Computed values

| Formula | Symmetry | Theory | Result |
|---|---|---|---|
| tin silicide Sn₂Si₃ | C2/m, #12 | PBEsol | cell volume V (20 atoms) 501.7 Å³ |
| Cs₄KCuO₂Se | P4/mmm, #123 | MACE-MPA-0+D3(BJ) (machine-learned potential) | cell volume V 305.4 Å³; number of atoms in the cell 9 |
| Au2Sb | P63/mmc | PBEsol | cell volume V (6 atoms) 127.5 Å³ |
| Zr₃Sc₃Ru₂Pt₄ intermetallic | I4/mmm, #139 | SG4 | cell volume V (Z = 2) 416.2 Å³ |
| Ga6N3P2As | Pm | PBEsol | cell volume V (12 atoms) 187.0 Å³ |
| platinum boride Pt₉B | R3m, #160 | PBE | cell volume V (hexagonal axes, Z = 3) 444.9 Å³; volume per atom 14.83 Å³ |
| KV₂Br₂Cl₄ | C2, #5 | SevenNet-0 (machine-learned potential) | cell volume V (Z = 2) 524.2 Å³ |
| strontium germanide SrGe₈ | P-3m1, #164 | HSE06 | cell volume V (Z = 1) 215.4 Å³ |